Within DFT (r2SCAN), glassy Hf21.4Al19.7O31.8N27.1 (remark: a learned potential made the glass) is found to have a static dielectric constant of 18.209.
glassy germanium-tellurium-sulfur (15 at.% Ge, 50 at.% Te and 35 at.% S) was studied in r²SCAN+rVV10 (remark: a learned potential made the glass; the alloy has partly unmixed), where its static dielectric constant equals 18.5.
Within DFT (r2SCAN), glassy (Ti0.3Si0.24Zr0.24Ge0.22)O2 (remark: a learned potential made the glass) is found to have a static dielectric constant of 12.766.
glassy Sn-Si-Zn-O (cation ratio Sn:Si:Zn = 70:16:14) was studied in DFT (r2SCAN) (remark: a learned potential made the glass), where its static dielectric constant equals 12.976.
Within DFT (r2SCAN), glassy Si25Mg7.4B4.9Al3.7O36.6N22.4 (remark: a learned potential made the glass) is found to have a static dielectric constant of 6.739.
glassy B/Sr-doped SiO2 (12 cation % B and 7 cation % Sr) was studied in DFT (r2SCAN) (remark: a learned potential made the glass), where its static dielectric constant equals 4.195.
amorphous Pb49Bi28Ga23 oxide was studied in DFT (r2SCAN) (remark: a learned potential made the glass), where its static dielectric constant equals 20.559.
glassy La-Ti-Nb-O (cation ratio La:Ti:Nb = 50:31:19) was studied in DFT (r2SCAN) (remark: a learned potential made the glass), where its static dielectric constant equals 23.6.